First-principles data

intermetallic Ca2MgCu3 (R-3m)
functional: r2SCAN
volume-normalized absorption cross section of a small nanosphere in water (400–700 nm): 39 μm²/μm³
volume-normalized absorption cross section of a small nanosphere in water (700–1350 nm): 2.4 μm²/μm³

intermetallic Mn5CuAl6 (Cmmm)
functional: r2SCAN
shear modulus: 75.3 GPa
modulus of elasticity: 181 GPa
lateral contraction ratio ν: 0.20
density: 5.03 g/cc
bulk modulus: 101 GPa
universal anisotropy factor AU: 1.5

Cu2GaAlS4 (I-4)
functional: r2SCAN
vibrational contribution to the free energy at 50 K: 43 meV/atom
vibrational contribution to the free energy at 100 K: 40 meV/atom
vibrational contribution to the free energy at 200 K: 25 meV/atom
vibrational contribution to the free energy at 298 K: 1 meV/atom
vibrational contribution to the free energy at 600 K: -114 meV/atom
vibrational contribution to the free energy at 1000 K: -325 meV/atom

π-gadolinium orthoborate (C2/c)
functional: r²SCAN and HSE06
static dielectric constant ε0: 12.0